When monoclinic Ca2Au2In3Ga (Cm) is calculated with r²SCAN, the elastic constant (C44) is 53.2 GPa, the elastic constant (C55) is 42.0 GPa, the elastic constant (C66) is 28.0 GPa, the elastic constant (C15) is -0.9 GPa, the elastic constant (C25) is 3.3 GPa and the elastic constant (C35) is 2.0 GPa.